DFT results

Formula & Symmetry & Method & Remark & Net magnetic moment [μB/formula unit] \\
\hline
Fe₃Li₂O₈Ru & P6₃mc, No. 186 & r²SCAN+U & - & 12.00 \\
Cu₃MoO₃ & C2/m, No. 12 & DFT-r2SCAN & - & 0.00 \\
As₄S₃₀ & P1, No. 1 & r²SCAN+D4 & - & 0.00 \\
F₄KMnRb & I4mm, No. 107 & DFT-PBE & other calculations of this phase find no net moment & 5.00 \\
CaMnO₂ & R-3m, No. 166 & DFT-r2SCAN & - & 0.00 \\
MnInCl3 & R-3 & r²SCAN+rVV10 & - & 0.00 \\
Pd₃Rh & Pmmn, No. 59 & PBEsol+SOC & doubtful & 0.00 \\
AsBi₂₄Ga₇O₄₈ & Cm, No. 8 & r²SCANh & - & 0.00 \\
KLaO₂ & R-3m, No. 166 & DFT-r2SCAN & - & 0.00 \\
FeIr₄Zn & P4/mmm, No. 123 & DFT-r2SCAN & not the ground state & 2.91 \\
AgCsF₆Rb & I-4m2, No. 119 & r²SCANh & - & 0.00 \\
BaF₄Fe & Cmc2₁, No. 36 & revPBE+D3 & in its own antiferromagnetic order & 0.00 \\
AlTi2AsO8 & C222 & DFT-HSE06 & - & 0.00 \\
Cl₇LaSr₂ & P2₁/m, No. 11 & r²SCAN+rVV10 & - & 0.00 \\
RbTlCl4 & I41/a & DFT-r2SCAN & - & 0.00 \\
AgGa₅Te₈ & P-42m, No. 111 & HSE06+D3 & - & 0.00 \\
MgS₂O₇ (magnesium pyrosulfate) & P2₁, No. 4 & DFT-PBE & - & 0.00 \\
La3MnGaSe7 & P63 & DFT-r2SCAN & - & 0.00 \\
FeW7Se15S & Cm & r²SCAN+rVV10 & the magnetic order is undecided & 2.00 \\
KCdCoF6 & Imma & DFT-r2SCAN & - & 0.00 \\
MoS₃ (molybdenum trisulfide) & Ama2, No. 40 & r²SCAN+rVV10 & - & 0.00 \\
Sn2CuO2Cl2 & C2/m & r²SCAN+rVV10 & another spin order may be lower & 1.00 \\
TlBi7Ge6O24 & R3 & r²SCANh & - & 0.00 \\
Cd₂S₄Si & I-42m, No. 121 & DFT-HSE06 & - & 0.00 \\